Computed values

KLa2NbO6 in C2/m, p-type carriers
functional: r²SCAN + spin-orbit coupling
remark: The holes are so heavy that they may hop rather than move in bands, which the calculation assumes
maximum power factor divided by relaxation time at room temperature: 12 ×10¹⁰ W/(m K² s)
maximum power factor divided by relaxation time at 600 K: 13 ×10¹⁰ W/(m K² s)
maximum power factor divided by relaxation time at 900 K: 12 ×10¹⁰ W/(m K² s)

CuP4N7 in Pmn21, p-type carriers
functional: r²SCAN + spin-orbit coupling
maximum power factor divided by relaxation time at room temperature: 19 ×10¹⁰ W/(m K² s)
maximum power factor divided by relaxation time at 600 K: 23 ×10¹⁰ W/(m K² s)
maximum power factor divided by relaxation time at 900 K: 21 ×10¹⁰ W/(m K² s)

LaF3 in P63/mmc, CB electrons
functional: r²SCAN + spin-orbit coupling
remark: The electrons are so heavy that they may hop rather than move in bands, which the calculation assumes
maximum power factor divided by relaxation time at room temperature: 3.1 ×10¹⁰ W/(m K² s)
maximum power factor divided by relaxation time at 600 K: 1.9 ×10¹⁰ W/(m K² s)
maximum power factor divided by relaxation time at 900 K: 1.4 ×10¹⁰ W/(m K² s)

Ba2SrB6O12 in R-3c, holes
functional: r²SCAN + spin-orbit coupling
maximum power factor divided by relaxation time at room temperature: 15 ×10¹⁰ W/(m K² s)
maximum power factor divided by relaxation time at 600 K: 16 ×10¹⁰ W/(m K² s)
maximum power factor divided by relaxation time at 900 K: 15 ×10¹⁰ W/(m K² s)

AlPS4 in I222, CB electrons
functional: HSE06 + spin-orbit coupling
maximum power factor divided by relaxation time at room temperature: 5.2 ×10¹⁰ W/(m K² s)
maximum power factor divided by relaxation time at 600 K: 14 ×10¹⁰ W/(m K² s)
maximum power factor divided by relaxation time at 900 K: 24 ×10¹⁰ W/(m K² s)

CoP3 in Im-3, holes
functional: r²SCAN + spin-orbit coupling
remark: The undoped crystal's own electrons and holes change the coefficient by 10 μV/K or more up to 10¹⁹ per cm³ at 300 K, up to 10¹⁹ at 600 K and up to 10²⁰ at 900 K, and the second set's often at heavier doping and lower temperature too. Those values hang on the overlap, and on giving electrons and holes the same relaxation time. r2SCAN can close a real gap. HSE06 gives these bands a gap of 0.17 eV
maximum power factor divided by relaxation time at room temperature: 0.96 ×10¹⁰ W/(m K² s)
maximum power factor divided by relaxation time at 600 K: 2.9 ×10¹⁰ W/(m K² s)
maximum power factor divided by relaxation time at 900 K: 5.2 ×10¹⁰ W/(m K² s)

GaNbO4 in P2/c, CB electrons
functional: r²SCAN + spin-orbit coupling
maximum power factor divided by relaxation time at room temperature: 20 ×10¹⁰ W/(m K² s)
maximum power factor divided by relaxation time at 600 K: 45 ×10¹⁰ W/(m K² s)
maximum power factor divided by relaxation time at 900 K: 58 ×10¹⁰ W/(m K² s)

tetragonal SrZrO3 in I4/mcm, electrons
functional: HSE06 + spin-orbit coupling
maximum power factor divided by relaxation time at room temperature: 11 ×10¹⁰ W/(m K² s)
maximum power factor divided by relaxation time at 600 K: 36 ×10¹⁰ W/(m K² s)
maximum power factor divided by relaxation time at 900 K: 68 ×10¹⁰ W/(m K² s)

SnS in Cmcm, p-type carriers
functional: HSE06 + spin-orbit coupling
maximum power factor divided by relaxation time at room temperature: 9.5 ×10¹⁰ W/(m K² s)
maximum power factor divided by relaxation time at 600 K: 22 ×10¹⁰ W/(m K² s)
maximum power factor divided by relaxation time at 900 K: 37 ×10¹⁰ W/(m K² s)

La2GaN3 in C2/c, CB electrons
functional: r²SCAN + spin-orbit coupling
maximum power factor divided by relaxation time at room temperature: 9.7 ×10¹⁰ W/(m K² s)
maximum power factor divided by relaxation time at 600 K: 26 ×10¹⁰ W/(m K² s)
maximum power factor divided by relaxation time at 900 K: 40 ×10¹⁰ W/(m K² s)

BaSrMgAsP in Cmc21, electrons
functional: r²SCAN + spin-orbit coupling
maximum power factor divided by relaxation time at room temperature: 3.9 ×10¹⁰ W/(m K² s)
maximum power factor divided by relaxation time at 600 K: 14 ×10¹⁰ W/(m K² s)
maximum power factor divided by relaxation time at 900 K: 29 ×10¹⁰ W/(m K² s)

dolomite-type BaTi(BO3)2 in R-3, p-type carriers
functional: HSE06 + spin-orbit coupling
maximum power factor divided by relaxation time at room temperature: 9.1 ×10¹⁰ W/(m K² s)
maximum power factor divided by relaxation time at 600 K: 20 ×10¹⁰ W/(m K² s)
maximum power factor divided by relaxation time at 900 K: 30 ×10¹⁰ W/(m K² s)

BaSrZn2O2Te2 in P3m1, electrons
functional: r²SCAN + spin-orbit coupling
maximum power factor divided by relaxation time at room temperature: 16 ×10¹⁰ W/(m K² s)
maximum power factor divided by relaxation time at 600 K: 47 ×10¹⁰ W/(m K² s)
maximum power factor divided by relaxation time at 900 K: 80 ×10¹⁰ W/(m K² s)

SrMg2Ga2N4 in Cm, electrons
functional: r²SCAN + spin-orbit coupling
maximum power factor divided by relaxation time at room temperature: 1.9 ×10¹⁰ W/(m K² s)
maximum power factor divided by relaxation time at 600 K: 5.2 ×10¹⁰ W/(m K² s)
maximum power factor divided by relaxation time at 900 K: 9.3 ×10¹⁰ W/(m K² s)

HgCdSe2 in P3m1, CB electrons
functional: HSE06 + spin-orbit coupling
maximum power factor divided by relaxation time at room temperature: 0.85 ×10¹⁰ W/(m K² s)
maximum power factor divided by relaxation time at 600 K: 2.4 ×10¹⁰ W/(m K² s)
maximum power factor divided by relaxation time at 900 K: 4.4 ×10¹⁰ W/(m K² s)

SrHfTeO6 in P-31c, electrons
functional: r²SCAN + spin-orbit coupling
maximum power factor divided by relaxation time at room temperature: 4.1 ×10¹⁰ W/(m K² s)
maximum power factor divided by relaxation time at 600 K: 13 ×10¹⁰ W/(m K² s)
maximum power factor divided by relaxation time at 900 K: 21 ×10¹⁰ W/(m K² s)

Mg2InPN4 in Pmn21, p-type carriers
functional: r²SCAN + spin-orbit coupling
maximum power factor divided by relaxation time at room temperature: 14 ×10¹⁰ W/(m K² s)
maximum power factor divided by relaxation time at 600 K: 24 ×10¹⁰ W/(m K² s)
maximum power factor divided by relaxation time at 900 K: 32 ×10¹⁰ W/(m K² s)

PbSbO2Cl in Cmcm, CB electrons
functional: r²SCAN + spin-orbit coupling
maximum power factor per unit relaxation time (PF/τ) for Seebeck magnitudes ≥ 100 μV/K at 900 K: 13 ×10¹⁰ W/(m K² s)

NdPdAs in P63/mmc, p-type carriers
functional: hybrid DFT (HSE06)
maximum power factor divided by relaxation time at room temperature: 1.5 ×10¹⁰ W/(m K² s)
maximum power factor divided by relaxation time at 600 K: 4.5 ×10¹⁰ W/(m K² s)
maximum power factor divided by relaxation time at 900 K: 7.3 ×10¹⁰ W/(m K² s)

BaSnF4 in P4/nmm, electrons
functional: r²SCAN + spin-orbit coupling
maximum power factor divided by relaxation time at room temperature: 12 ×10¹⁰ W/(m K² s)
maximum power factor divided by relaxation time at 600 K: 23 ×10¹⁰ W/(m K² s)
maximum power factor divided by relaxation time at 900 K: 35 ×10¹⁰ W/(m K² s)

LuNbO4 in P2/c, p-type carriers
functional: r²SCAN + spin-orbit coupling
maximum power factor divided by relaxation time at room temperature: 9.8 ×10¹⁰ W/(m K² s)
maximum power factor divided by relaxation time at 600 K: 24 ×10¹⁰ W/(m K² s)
maximum power factor divided by relaxation time at 900 K: 30 ×10¹⁰ W/(m K² s)

tetragonal Ruddlesden-Popper Sr3Hf2O7, p-type carriers
functional: HSE06 + spin-orbit coupling
maximum power factor per unit relaxation time (PF/τ) for Seebeck magnitudes ≥ 100 μV/K at room temperature: 9.7 ×10¹⁰ W/(m K² s)

SrGaAlSe4 in P4/nbm, CB electrons
functional: r²SCAN + spin-orbit coupling
maximum power factor divided by relaxation time at room temperature: 4.3 ×10¹⁰ W/(m K² s)
maximum power factor divided by relaxation time at 600 K: 15 ×10¹⁰ W/(m K² s)
maximum power factor divided by relaxation time at 900 K: 27 ×10¹⁰ W/(m K² s)

Ba2HfO4 in Pbam, p-type carriers
functional: HSE06 + spin-orbit coupling
maximum power factor divided by relaxation time at room temperature: 19 ×10¹⁰ W/(m K² s)
maximum power factor divided by relaxation time at 600 K: 28 ×10¹⁰ W/(m K² s)
maximum power factor divided by relaxation time at 900 K: 31 ×10¹⁰ W/(m K² s)